Calculated properties

r2SCAN, from the Fermi surface run on InAu2Ag3 in C2/m finished: mean plasma frequency = 8.10 eV
r2SCAN, from the Fermi surface run on LaNb3O8 in Pmma finished: mean plasma frequency = 2.11 eV
r2SCAN, from the Fermi surface run on E-phase NiTiSi finished: mean plasma frequency = 1.03 eV
r2SCAN, from the Fermi surface run on Ca3Li2N6 in P63/mcm finished: mean plasma frequency = 2.67 eV